Calculated properties

Formula, Space group, Method, Result
BaSc3Os2Ge, #129, r²SCAN, unit cell volume 305.9 Å³; number of atoms in the cell 14
MgY3Si2, P4/mmm, MS-B86bl, unit cell volume (6 atoms) 143.0 Å³; volume per atom 23.83 Å³